Calculated properties

* N1 Se1 Ti1 Zr1 (P6̄m2, no. 187): HISS calculated electronic band gap 0.0 eV
* Ag1 Li2 Na1 O4 Zr1 (Cm, no. 8): HSE calculated electronic band gap 3.0 eV